[r²SCAN] CrMn2Rh (P4/mmm, #123): ρλ along the worst axis = 25.3 ×10⁻¹⁶ Ω m², transport spin polarization = 25 %
[HSE06] Cd2B (P-3m1, #164): theoretical band gap E_g = 0.00 eV
[HSE06 with spin–orbit coupling] GaSnO(BO3) (Pnma), holes: absolute Seebeck coefficient S(T = 900 K) at doping level N = 1e+18 cm⁻³ = 711 uV/K, absolute Seebeck coefficient S(T = 900 K) at doping level N = 1e+19 cm⁻³ = 512 uV/K, absolute Seebeck coefficient S(T = 900 K) at doping level N = 1e+20 cm⁻³ = 316 uV/K, absolute Seebeck coefficient S(T = 900 K) at doping level N = 1e+21 cm⁻³ = 133 uV/K
[r2SCAN+rVV10] La2MgBi (P4/mmm, #123): interband ε_2 at 3 eV = 12, interband ε_2 at 5 eV = 7.5
[r²SCAN] MgPd3In3 (R-3m): lightness (L*) = 79, CIE a* = 0.00, b* coordinate in CIELAB colour space = 6, chroma (C*_ab) = 6
[r2SCAN+rVV10] La4SnSbN (Cmcm, #63): electric field gradient (EFG) V_zz at nitrogen nuclei = 3.60 ×10²¹ V/m², EFG asymmetry parameter η at the N site = 0.02, magnitude of e²qQ/h at the N site = 1.78 MHz, position of the highest-frequency peak in the nitrogen NQR spectrum = 1.34 MHz
[r²SCAN] K3CdF6 (P21/c, #14): Cd-4d N(E_F) per eV per Cd atom = 1.76, F-2p N(E_F) per eV per F atom = 1.27
[r2SCAN+rVV10] Ag3P2S8 (P-3m1, #164): shortest P–S bond length = 1.97 Å, shortest Ag–S bond length = 2.55 Å
[PET-OMat-S (machine-learned potential)] TiMoCu6 (P4/mmm, #123): lowest zone-centre optic mode frequency (negative when imaginary) = -75.21 cm^-1
[r2SCAN+rVV10] Sr5As2P6 (C2/m, #12), at 600 K: percentage ratio of third-order to harmonic forces under classical thermal sampling = 26, % of heat-carrying phonon scattering from 4ph processes = 14, tunnelling contribution as a percentage of thermal conductivity = 12
[r2SCAN+rVV10 with HSE06 band edges] orthorhombic BaSiO3(001)/orthorhombic GeS(100): VBO (BaSiO3 relative to GeS) = -2.56 eV, CBO (BaSiO3 relative to GeS) = 2.21 eV
[PBEsol+D3(BJ)] NaAlSiS4 (I-4): theoretical smallest valence-to-conduction band gap at the same k-point = 3.942 eV
[HSE06 with spin–orbit coupling] BaYCuTe2S (Cmcm, #63), conduction-band electrons: absolute Seebeck coefficient S(T = 300 K) at doping level N = 1e+18 cm⁻³ = -386 uV/K, absolute Seebeck coefficient S(T = 300 K) at doping level N = 1e+19 cm⁻³ = -196 uV/K, absolute Seebeck coefficient S(T = 300 K) at doping level N = 1e+20 cm⁻³ = -61 uV/K
[r2SCAN+U] orthorhombic YCrO3, (001) facet, terminated by 2 O, with O beneath, from the bulk band edges: VBM depth below vacuum = 5.24 eV
[r2SCAN with HSE06 band edges] chalcopyrite ZnSiP2 (I-42d, #122), P_Si, in the growth that favours it most: formation energy with the Fermi level at midgap = 0.65 eV
[r2SCAN+rVV10] CH3O4PZn (R-3, #148): number of 3p electrons per phosphorus atom in filled states = 1.3, phosphorus 3p band centre (filled states only, valence band top at zero) = -5.21 eV, number of 2p electrons per oxygen atom in filled states = 5.0, oxygen 2p band centre (filled states only, valence band top at zero) = -3.24 eV